Simulation summary

crystal	symmetry	functional	result
AuRbS3Zr	P21/m	r2SCAN+rVV10	energy separation between the two highest valence bands 0.87 eV
Gd4IrMg	F-43m	r²SCAN	average partial charge on gadolinium by Bader partitioning 0.79 e; average partial charge on magnesium by Bader partitioning -0.64 e; average partial charge on iridium by Bader partitioning -2.51 e
Mg2O6RuZn	R3	r²SCAN	absolute value of the nuclear quadrupole coupling constant of ruthenium 74.7 MHz; highest Ru NQR frequency 22.4 MHz
PrBe13	Fm-3c	r²SCAN	minimum Be–Be interatomic distance 2.15 Å; shortest Pr–Be bond length 3.05 Å